First-principles data

[r²SCAN] Ir3CeB2 (space group P6/mmm, No. 191), (10-12) facet: surface energy = 2.0 J/m²